First-principles data

- RbBrF2 [R-3m, no. 166]: r2SCAN average volume per atom 26.9 Å³ per atom